{"compound": "tetragonal Co2Sr5N4", "space_group": "P4/ncc", "method": "r2SCAN", "unit cell volume (44 atoms) [Å³]": 926.2, "volume per atom [Å³]": 21.05}
{"compound": "triclinic PbGeSi10", "space_group": "P1", "method": "PET-OMat-S (machine-learned potential)", "volume of the conventional unit cell [Å³]": 264.3, "number of formula units Z": 1, "volume per atom [Å³]": 22.03}
{"compound": "monoclinic Sn2Lu2O7", "space_group": "C2/m", "method": "vdW-DF", "unit cell volume [Å³]": 368.3, "number of atoms in the cell": 22, "volume per atom [Å³]": 16.74}
{"compound": "orthorhombic InCuAuPd", "space_group": "Pmmm", "method": "BLYP", "unit cell volume [Å³]": 71.69, "number of formula units Z": 1, "volume per atom [Å³]": 17.92}